Simulation summary

Task: estimate the PET-OMAD-S (machine-learned potential) result for a (110)-oriented surface of WTiO4 [I41md] (4.7 Å thick film).
Answer: surface energy σ 1.3 J/m^2

Task: estimate the DFT (r2SCAN) result for Mn3Al4 [C2/m].
Answer: DOS at the Fermi level 0.53 per eV per atom